Within r2SCAN, rhombohedral V$_3$LiO$_6$ in #146 is found to have a ΔH$_f$ of -2.61 eV atom⁻¹.
LiSi2P3 in Imm2 was studied in HSE06+D3, where its ΔH$_f$ equals -0.37 eV atom⁻¹.